Calculated properties

According to r²SCAN, BaCuIn2Sn in I4mm has a volume per atom of 26.5 Å³/atom.
According to r2SCAN+rVV10, SnIrO4 in Pmmm, no. 47 has a volume per atom of 11.3 Å³/atom.